formula & space group & method & result \\
\hline
CdGa$_2$Te$_4$ & P$\bar{4}$2m, no. 111 & PBEsol & unit cell volume (7 atoms) 220.6 Å³ \\
Ge$_2$Bi$_3$SbTe$_8$ & Pm, no. 6 & rev-vdW-DF2 & unit cell volume (14 atoms) 450.9 Å³; volume per atom 32.21 Å³ \\
PbBPO$_5$ & P3$_1$21, no. 152 & HSE06 & unit cell volume (24 atoms) 287.3 Å³ \\
LiBeH3 & R-3c & r²SCAN & unit cell volume (hexagonal axes) 186.3 Å³; number of formula units Z 6 \\
TaMnNiRh$_5$ & Pmmm, no. 47 & PBEsol & unit cell volume (Z = 1) 107.4 Å³ \\
COSe & R3m, no. 160 & rVV10 & unit cell volume (hexagonal axes) 200.4 Å³; number of atoms in the cell 9; volume per atom 22.27 Å³ \\
elpasolite K$_2$NaTiF$_6$ & - & PBE & unit cell volume 620.0 Å³; number of formula units Z 4; volume per atom 15.50 Å³ \\
KCoF$_6$ & R$\bar{3}$m, no. 166 & r2SCAN+U & unit cell volume (hexagonal axes, Z = 3) 329.3 Å³; volume per atom 13.72 Å³ \\